DFT results

Formula, Space group, Functional, Remark, Result
NdB6, Pm-3m, r2SCAN, -, unit cell volume (Z = 1) 70.42 Å³
Hf₃PtSb₂Zr₃, #189, r2SCAN, -, conventional cell volume 193.9 Å³; number of formula units Z 1
MoPt, #123, EAM (force field), -, cell volume V 31.60 Å³; number of formula units Z 1
Bi₂CoMnSb₂, #6, PBE, -, unit cell volume 138.6 Å³; number of atoms in the cell 6
AlGaIn₂N₄, #156, PET-OMat-S (machine-learned potential), -, volume of the unit cell 108.7 Å³; number of atoms in the cell 8
NiRu₃, #25, r2SCAN+rVV10, -, unit cell volume (4 atoms) 50.94 Å³
CeCl₈Li₂Sr, #10, r2SCAN+rVV10, -, cell volume V 317.6 Å³; number of atoms in the cell 12
MgYIr4, F-43m, r2SCAN+SOC, -, volume of the conventional unit cell 413.3 Å³; number of atoms in the cell 24
ordered Hf₀.₅Zr₀.₅Se₂, #12, PET-OMat-S+D3(BJ) (machine-learned potential), -, cell volume 291.9 Å³; number of atoms in the cell 12
Hf₇N₄Ta, #156, PET-OMat-S (machine-learned potential), -, unit cell volume 183.1 Å³; number of atoms in the cell 12
CoGeMnZr, #216, B3LYP+SOC, -, conventional cell volume 222.8 Å³; number of formula units Z 4; volume per atom 13.93 Å³
Al₄La₃O₁₂Sr, #123, r2SCAN, -, unit cell volume 217.8 Å³; number of atoms in the cell 20; volume per atom 10.89 Å³
FeGa, #221, PET-OMat-S (machine-learned potential), -, conventional cell volume 24.23 Å³; number of atoms in the cell 2; volume per atom 12.12 Å³
GeSi7C8, P3m1, SevenNet-0 (machine-learned potential), -, volume of the conventional unit cell 171.5 Å³; number of formula units Z 1; volume per atom 10.72 Å³
Ga₂S₂Se, #9, LDA, -, cell volume V 436.8 Å³; number of atoms in the cell 20
ScIn2AlO6, R3, r2SCAN, -, "unit cell volume (hexagonal axes, Z = 3) 336.9 Å³"
ilmenite-type ZnTiO3, R-3, rigid-ion Morse (force field), -, "volume of the conventional unit cell (hexagonal axes, 30 atoms) 310.7 Å³; volume per atom 10.36 Å³"
AcBN₂, #36, r2SCAN, -, cell volume V 231.8 Å³; number of formula units Z 4
TiWAl4, Amm2, PBEsol, -, unit cell volume (Z = 2) 182.2 Å³
cubic perovskite CaCrO₃, -, r2SCAN+rVV10, not the ground state, cell volume (Z = 1) 52.38 Å³
Fe2CoPtNi4, Pmm2, EAM (force field), -, unit cell volume (8 atoms) 90.83 Å³
LaNaO₆Zr₂, #121, MACE-MPA-0+D3(BJ) (machine-learned potential), -, unit cell volume 273.9 Å³; number of formula units Z 2
GeMoSi₃W, #38, PBEsol, -, unit cell volume (12 atoms) 164.2 Å³
HfSeS, C2/m, LDA, -, cell volume 264.2 Å³; number of atoms in the cell 12; volume per atom 22.01 Å³